DFT results

## Ni6CuSn [P-6m2]
r²SCAN results
E_hull: 76 meV atom⁻¹
E_coh per atom: 4.38 eV per atom
total density of states (TDOS) at EF: 0.98 per eV per atom
γ_bare: 18.40 mJ/(mol K²)
density ρ: 9.46 g/cm3
DFT+SOC formation energy: 0.009 eV per atom

## NiPd7Cu4 [P-1]
r²SCAN results
E_hull: 34 meV atom⁻¹
E_coh per atom: 4.13 eV per atom
total density of states (TDOS) at EF: 0.57 per eV per atom
γ_bare: 16.1 mJ/(mol K²)
density ρ: 10.76 g/cm3

## La2Pd5Ge2 [P4/mmm]
r²SCAN results
E_hull: 27 meV atom⁻¹
E_coh per atom: 4.86 eV per atom
total density of states (TDOS) at EF: 0.46 per eV per atom
γ_bare: 9.72 mJ/(mol K²)
density ρ: 9.21 g/cm3

## Ti3RhAl2C [Fd-3m]
r²SCAN results
E_hull: 0.0 meV atom⁻¹
E_coh per atom: 5.77 eV per atom
total density of states (TDOS) at EF: 0.55 per eV per atom
γ_bare: 9.10 mJ/(mol K²)
density ρ: 5.38 g/cm3

## YNiZnGa2 [I-4m2]
r²SCAN results
E_hull: 64 meV atom⁻¹
E_coh per atom: 3.72 eV per atom
total density of states (TDOS) at EF: 0.57 per eV per atom
γ_bare: 6.70 mJ/(mol K²)
density ρ: 6.89 g/cm3

## Y3RhSn3 [C2/m]
r²SCAN results
E_hull: 13 meV atom⁻¹
E_coh per atom: 4.82 eV per atom
total density of states (TDOS) at EF: 0.58 per eV per atom
γ_bare: 9.59 mJ/(mol K²)
density ρ: 6.88 g/cm3
DFT+SOC formation energy: -0.883 eV per atom

## Y4Mg3Pt2 [P2/m]
r²SCAN results
E_hull: 46 meV atom⁻¹
E_coh per atom: 4.33 eV per atom
total density of states (TDOS) at EF: 0.69 per eV per atom
γ_bare: 14.67 mJ/(mol K²)
density ρ: 5.96 g/cm3
DFT+SOC formation energy: -0.661 eV per atom

## LuNiGa [Pnma]
r²SCAN results
E_hull: 0.0 meV atom⁻¹
E_coh per atom: 4.61 eV per atom
total density of states (TDOS) at EF: 0.55 per eV per atom
γ_bare: 3.87 mJ/(mol K²)
density ρ: 10.01 g/cm3

## MgCu8Sn3 [P3m1]
r²SCAN results
E_hull: 80 meV atom⁻¹
E_coh per atom: 3.53 eV per atom
total density of states (TDOS) at EF: 0.27 per eV per atom
γ_bare: 7.8 mJ/(mol K²)
density ρ: 8.29 g/cm3
DFT+SOC formation energy: 0.024 eV per atom

## Nb2Cu3Al [P6_3/mmc]
r²SCAN results
E_hull: 40 meV atom⁻¹
E_coh per atom: 4.84 eV per atom
total density of states (TDOS) at EF: 0.81 per eV per atom
γ_bare: 11.46 mJ/(mol K²)
density ρ: 7.94 g/cm3

## NbV5C3 [C2/m]
r²SCAN results
E_hull: 106 meV atom⁻¹
E_coh per atom: 6.32 eV per atom
total density of states (TDOS) at EF: 0.65 per eV per atom
γ_bare: 13.77 mJ/(mol K²)
density ρ: 6.10 g/cm3

## Ca2ScZn3 [Cmmm]
r²SCAN results
E_hull: 33 meV atom⁻¹
E_coh per atom: 2.37 eV per atom
total density of states (TDOS) at EF: 0.57 per eV per atom
γ_bare: 8.04 mJ/(mol K²)
density ρ: 4.02 g/cm3

## Sc5SnS4 [I4/m]
r²SCAN results
E_hull: 95 meV atom⁻¹
E_coh per atom: 5.28 eV per atom
total density of states (TDOS) at EF: 0.44 per eV per atom
γ_bare: 10.3 mJ/(mol K²)
density ρ: 4.06 g/cm3
DFT+SOC formation energy: -1.760 eV per atom

## Ca4AlSn8 [Pmm2]
r²SCAN results
E_hull: 116 meV atom⁻¹
E_coh per atom: 3.31 eV per atom
total density of states (TDOS) at EF: 0.52 per eV per atom
γ_bare: 16.0 mJ/(mol K²)
density ρ: 5.21 g/cm3
DFT+SOC formation energy: -0.391 eV per atom

## HfFe5 [F-43m]
r²SCAN results
E_hull: 0.0 meV atom⁻¹
E_coh per atom: 5.08 eV per atom
total density of states (TDOS) at EF: 0.38 per eV per atom
γ_bare: 5.40 mJ/(mol K²)
density ρ: 9.50 g/cm3
DFT+SOC formation energy: -0.135 eV per atom

## RbTl2U3S8 [R3m]
r²SCAN+rVV10 results
E_hull: 76 meV atom⁻¹
E_coh per atom: 4.83 eV per atom
total density of states (TDOS) at EF: 0.57 per eV per atom
γ_bare: 18.9 mJ/(mol K²)
density ρ: 5.52 g/cm3
DFT+SOC formation energy: -1.378 eV per atom